Calculated properties

We ran HSE06 on rhombohedral Ba₃Sb₂O₈ (R3̄m) and found that its calculated minimum vertical gap between the valence and conduction bands is 4.67 eV, its calculated energy gap including spin-orbit interaction is 4.65 eV and its calculated direct band gap with SOC is 4.65 eV.

We ran HSE06 on NaCuHfSe2S (Cmcm) and found that its calculated minimum vertical gap between the valence and conduction bands is 1.33 eV, its calculated energy gap including spin-orbit interaction is 1.19 eV and its calculated direct band gap with SOC is 1.30 eV.

We ran GW (G0W0 from r²SCAN) on 3R-zirconium dichloride and found that its calculated minimum vertical gap between the valence and conduction bands is 2.07 eV, its QP renormalization factor Z_VBM is 0.74, its quasi-particle pole strength at the conduction band bottom is 0.74, its calculated energy gap including spin-orbit interaction is 1.50 eV and its calculated direct band gap with SOC is 2.03 eV.

We ran HSE06 on triclinic Ba₄IrO₇ (P1̄) and found that its calculated minimum vertical gap between the valence and conduction bands is 2.18 eV.

We ran HSE06 on SrAl3AmO7 (Cmm2) and found that its calculated minimum vertical gap between the valence and conduction bands is 3.55 eV.

We ran HSE06 on monoclinic KLiPu₂Cl₈ (P2/m) and found that its calculated minimum vertical gap between the valence and conduction bands is 3.65 eV.

When AlGeTe3 (R-3) is calculated with HSE06, the calculated minimum vertical gap between the valence and conduction bands is 1.83 eV and the calculated energy gap including spin-orbit interaction is 1.48 eV.

When rhombohedral K₃La₃ZrO₈ (R3̄m) is calculated with HSE06, the calculated minimum vertical gap between the valence and conduction bands is 5.01 eV and the calculated energy gap including spin-orbit interaction is 4.93 eV.

When trigonal PbCrNbO₆ (P3̄1c) is calculated with HSE06, the calculated minimum vertical gap between the valence and conduction bands is 2.10 eV and the calculated energy gap including spin-orbit interaction is 2.01 eV.

When trigonal RbPbMn₂Cl₈ (P3̄) is calculated with HSE06, the calculated minimum vertical gap between the valence and conduction bands is 0.72 eV and the calculated energy gap including spin-orbit interaction is 0.63 eV.

We ran HSE06 on monoclinic HfTc₂O₆ (C2/m) and found that its calculated minimum vertical gap between the valence and conduction bands is 2.83 eV.

When monoclinic C₁₄H₂₀O₅ (P2₁) is calculated with r²SCAN+rVV10, the calculated minimum vertical gap between the valence and conduction bands is 4.50 eV.